DFT results

crystal & symmetry & functional & result \\
\hline
fluorite-type SnO$_2$ & - & PBEsol+D3(BJ) & cell volume V (Z = 4) 128.8 Å³; volume per atom 10.73 Å³ \\
AgP$_3$ & I$\bar{4}$2d, #122 & r2SCAN & cell volume V (16 atoms) 311.7 Å³; volume per atom 19.48 Å³ \\
MgSr$_3$GeP$_4$ & C2, #5 & r2SCAN & cell volume V 928.8 Å³; number of atoms in the cell 36 \\
HfVGe & P4/nmm & PET-OMAD-S (machine-learned potential) & cell volume V (Z = 2) 96.54 Å³ \\
Au$_5$Rh$_3$Ta$_4$ & Cm, #8 & r2SCAN-L & cell volume V 401.6 Å³; number of atoms in the cell 24 \\
H$_3$PO$_4$ & P2$_1$/c, #14 & vdW-DF-cx & cell volume V 326.4 Å³; number of atoms in the cell 32 \\
Cr$_2$YLaO$_8$ & I$\bar{4}$m2, #119 & r2SCAN+U & cell volume V 337.7 Å³; number of atoms in the cell 24 \\
AgSb$_2$F$_{12}$ & P$\bar{1}$, #2 & r2SCAN+D3(BJ) & cell volume V 210.9 Å³; number of atoms in the cell 15 \\
Mo$_2$BC & Cmcm, #63 & r2SCAN & cell volume V (16 atoms) 165.4 Å³ \\
ScEuF$_6$ & Fm$\bar{3}$m, #225 & r2SCAN & cell volume V 613.8 Å³; number of formula units Z 4 \\
BiMg$_2$K$_2$Sb & P4mm, #99 & r2SCAN & cell volume V 196.5 Å³; number of formula units Z 1 \\
In$_6$N$_2$P$_3$Sb & Pm, #6 & MACE-MPA-0 (machine-learned potential) & cell volume V (12 atoms) 283.1 Å³ \\
Sr$_2$ZnO$_6$Se & P2$_1$/c, #14 & r2SCAN & cell volume V 616.4 Å³; number of atoms in the cell 40 \\
AlPtW$_2$Mo$_3$Ti & Pm, #6 & EAM (force field) & cell volume V (8 atoms) 132.4 Å³; volume per atom 16.55 Å³ \\
ZrTeO$_4$F$_2$ & Pmmm, #47 & PBE & cell volume V (8 atoms) 131.8 Å³ \\
ScCu2Al & Fm-3m & r2SCAN & cell volume V 233.6 Å³; number of formula units Z 4 \\
Zn$_3$Hg$_2$Mg$_3$S$_8$ & P3m1, #156 & PBEsol & cell volume V 351.4 Å³; number of atoms in the cell 16 \\
MoWTaC$_3$ & P3m1, #156 & PBE & cell volume V 64.37 Å³; number of atoms in the cell 6 \\
Sn$_2$Nb & Fddd, #70 & PET-MAD-S 1.6 (machine-learned potential) & cell volume V (48 atoms) 1077 Å³; volume per atom 22.44 Å³ \\
AlMn & Pm$\bar{3}$m, #221 & MACE-MPA-0 (machine-learned potential) & cell volume V 26.20 Å³; number of atoms in the cell 2 \\
AlCu$_2$La$_2$ & C2/c, #15 & r2SCAN & cell volume V 451.2 Å³; number of atoms in the cell 20 \\
AgNb & P4/nmm, #129 & PBEsol & cell volume V 68.18 Å³; number of formula units Z 2 \\
RuLaKO$_4$ & I4mm, #107 & PBE & cell volume V (14 atoms) 194.8 Å³ \\
Zr6CuSn & Pm-3 & HSE06 & cell volume V (Z = 1) 169.9 Å³ \\